DFT results

| Formula | Symmetry | Functional | Result |
|---|---|---|---|
| orthorhombic CoCuF7Sc | C222_1 | r²SCAN+U | cell volume V 486.4 Å³; number of formula units Z 4; volume per atom 12.16 Å³ |
| tetragonal In2SSi | P-4m2 | MS1 | unit cell volume (4 atoms) 110.3 Å³; volume per atom 27.58 Å³ |
| orthorhombic Ba3P4 | Fdd2 | r2SCAN | cell volume (56 atoms) 1702 Å³ |
| rhombohedral Co7O12Ta | R3 | r²SCAN+U | volume of the unit cell (hexagonal axes) 582.0 Å³; number of atoms in the cell 60 |
| Rb2SF4Br2 | I4/mmm | r2SCAN | unit cell volume (18 atoms) 447.3 Å³ |
| orthorhombic Lu3NO3 | Cmcm | r²SCAN+rVV10 | conventional cell volume 360.4 Å³; number of formula units Z 4; volume per atom 12.87 Å³ |
| monoclinic FeLaO6RuSr | P2_1 | r2SCAN | volume of the unit cell (Z = 2) 242.6 Å³; volume per atom 12.13 Å³ |
| monoclinic Cu2GaY3 | P2_1/m | r²SCAN+rVV10 | unit cell volume (12 atoms) 262.9 Å³ |
| CaNiSn | P4/nmm | r2SCAN | conventional cell volume (6 atoms) 134.3 Å³; volume per atom 22.39 Å³ |
| tetragonal TaW2 | I4/mmm | EAM (force field) | volume of the conventional unit cell (Z = 2) 98.65 Å³; volume per atom 16.44 Å³ |
| monoclinic neodymium phosphate (NdPO4) | P2_1/c | MS2 | unit cell volume (Z = 4) 291.4 Å³ |
| monoclinic BiGaGe2Te5 | Cm | HSE06 | cell volume V (18 atoms) 570.2 Å³ |
| tetragonal Pd4W | I4/m | r2SCAN | volume of the unit cell 148.7 Å³; number of atoms in the cell 10 |
| zincblende magnesium sulfide | - | B3LYP | volume of the unit cell 185.3 Å³; number of formula units Z 4; volume per atom 23.16 Å³ |
| chalcopyrite AgFeSe2 | - | RPBE | unit cell volume (Z = 4) 405.6 Å³ |
| tetragonal Hf2OZr2 | P4/mmm | r2SCAN | cell volume V 92.50 Å³; number of formula units Z 1; volume per atom 18.50 Å³ |